tetragonal La2RhPt3Sb4 in P-4m2 / r2SCAN meta-GGA / shortest Pt–Sb bond length 2.61 angstrom / shortest Rh–Sb bond length 2.67 angstrom / shortest La–Rh bond length 3.41 angstrom
C11H17NO2 in P21 / r²SCAN+rVV10 / shortest H–O bond length 0.98 angstrom / shortest H–N bond length 1.02 angstrom / shortest C–H bond length 1.08 angstrom / distance between nearest carbon atoms 1.39 angstrom
triclinic BiB3S6 in P1 / r2SCAN meta-GGA / shortest B–S bond length 1.87 angstrom / shortest Bi–S bond length 2.56 angstrom
La7Fe2Zn in P4/mbm / r2SCAN meta-GGA / shortest La–Fe bond length 2.95 angstrom / shortest La–Zn bond length 3.32 angstrom